Compound, Symmetry, Case, Method, Remark, Result, measured
ordered YIn₀.₂₅Ga₀.₇₅Al₂, "I4/mmm, No. 139", -, hybrid DFT (HSE06), -, volume 19.6 Å³/atom, -
LuBiAl₂O₆ (lutetium bismuth aluminum oxide), "P4/mmm, No. 123", -, rev-vdW-DF2, -, energy of formation -2.81 eV/atom, -
β-HfMo2O8, C2/c, at 600 K, DFT (r2SCAN), -, cubic forces at classical thermal displacements percent of harmonic 19; four phonon percent of heat carrying phonons scattering 29; tunnelling percent of conductivity 41, -
HoCuPb, P63/mmc, -, DFT (r2SCAN), -, elastic constant (C11) 154 GPa; elastic constant (C12) 75.0 GPa; elastic constant (C13) 48.6 GPa; elastic constant (C33) 88.3 GPa; elastic constant (C44) 50.1 GPa, -
C₁₃H₉FN₂O₄, "P2₁, No. 4", -, r²SCAN+rVV10, -, nearest neighbours (H–N) 1.02 Å; nearest neighbours (C–H) 1.08 Å; nearest neighbours (C–O) 1.20 Å; nearest neighbours (C–N) 1.37 Å; nearest neighbours (C–C) 1.38 Å; nearest neighbours (C–F) 1.40 Å, -
fcc rhenium, -, -, DFT (r2SCAN), -, shear modulus 197 GPa; Young's modulus 505 GPa, "Re (P63/mmc): shear modulus = 186 GPa; Re (hcp, P63/mmc): Young's modulus = 466 GPa"
Tl₄GeS₄, "Cc, No. 9", hole-type charge carriers, HSE06+SOC, -, highest power factor over relaxation time (300 K) 12 ×10¹⁰ W/(m K² s); highest power factor over relaxation time (600 K) 17 ×10¹⁰ W/(m K² s); highest power factor over relaxation time (900 K) 19 ×10¹⁰ W/(m K² s), -
Y₂O₃ (yttrium oxide), "Ia-3, No. 206", "Asᵢ diffusion, bixbyite, q=-1", DFT (r2SCAN), -, migration barrier (in all three dimensions) 1.16 eV, -
DyPaSe₄ (dysprosium protactinium selenide), "C2/m, No. 12", -, r²SCAN+rVV10, -, electron mass (along b) 2.9 m_e; electron mass (at 2° from c) 7.6 m_e, -
SrNi2AsN, Cmcm, -, DFT (r2SCAN), -, mean Bader basin volume (Sr) 15.8 Å³; mean Bader basin volume (Ni) 12.5 Å³; mean Bader basin volume (As) 20.1 Å³; mean Bader basin volume (N) 13.0 Å³, -
Pbca HfO2(010) on Pmc21 AlGaN2(100) [wurtzite (11-20)], -, -, r²SCAN+rVV10 with HSE06 band edges, -, valence offset (film less substrate) -1.30 eV; conduction offset (film less substrate) 0.32 eV, -
Fr6Te2SeS, P3, -, DFT (r2SCAN), -, lowest optical phonon at the zone centre (negative if imaginary) 31.74 cm⁻¹; mean electronic relative permittivity 3.923; long-wavelength refractive index (mean over directions) 1.981, -
SnC2O4, C2/c, -, optB88-vdW, -, calculated widest gap near the Fermi level 2.532 eV; calculated gap between filled and empty levels 2.532 eV, -
ordered Sn₀.₈₇₅Ge₀.₁₂₅AsSe, "P2, No. 3", P = 1 GPa, r²SCAN+D3(BJ), -, longest distance from As to its first shell of neighbours 2.648 Å; change in volume -4.168 %, -
Na₂CdMnCl₆ (sodium cadmium manganese chloride), "R3, No. 146", -, PBEsol+DMFT, -, largest lasting moment of a d shell in the paramagnet 4.853 μB; largest instantaneous moment of a d shell 4.868 μB, -
Ba₂N (dibarium nitride), "R-3m, No. 166", -, "phonons alone in r²SCAN, at 300 K", -, "mean free path of electrons at 300 K in r2SCAN, with any correction for spin-orbit coupling 7.9 nm; phonon-limited resistivity at 300 K in r2SCAN, with any correction for spin-orbit coupling 65.21 μΩ cm", -
FrSeH, "I4/m, No. 87", -, hybrid DFT (HSE06), -, calculated least direct gap 3.71 eV; calculated band gap with spin-orbit coupling 3.53 eV; calculated least direct gap with spin-orbit coupling 3.53 eV, -
Ca₃Ni₄P₄ (calcium nickel phosphide), "Immm, No. 71", -, DFT (r2SCAN), -, interband ε2 (3 eV) 7.3; interband ε2 (5 eV) 6.5, -
"interface of BaSnₓTi₁₋ₓO₃ (x = 0.25) with SrSnₓTi₁₋ₓO₃ (x = 0.75), strained to BaSn₀.₂₅Ti₀.₇₅O₃ (001)", -, -, a dielectric-dependent hybrid+SOC, this method failed a lab check: barrier for electrons, electron barrier from the first layer into the second 1.256 eV, -
Ba₂SrWO₆ (barium strontium tungsten oxide), "Pn-3, No. 201", -, DFT (r2SCAN), -, field gradient Vzz (Sr) -0.24 ×10²¹ V/m²; field gradient's asymmetry (Sr) 0.00; quadrupole coupling size (Sr) 1.74 MHz; highest NQR line (Sr) 0.290 MHz; field gradient Vzz (W) -0.017 ×10²¹ V/m²; field gradient's asymmetry (W) 0.00, -
AgMg2AlS4, I-42m, at 600 K, DFT (r2SCAN), -, median free path (heat carriers) 6.2 nm; median speed (heat carriers) 2.3 km/s; median lifetime (heat carriers) 3.5 ps, -
Rb2KThF8, I-4m2, -, DFT (r2SCAN), -, site moments (F) 0.13 μB, -
Hf-In compound Hf₂In₅, "P4/mbm, No. 127", -, DFT (r2SCAN), -, shear modulus 51.0 GPa; Young's modulus 127 GPa; Poisson ratio 0.24; density 9.50 g/cm³; hydrostatic bulk modulus 81.2 GPa; universal anisotropy index 0.14, -
amorphous As10Te90, -, -, r²SCAN+rVV10, a learned potential made the glass; this method failed its lab check; its conductivities tend to be low, Allen-Feldman thermal conductivity (600 K) 0.141 W/(m K), -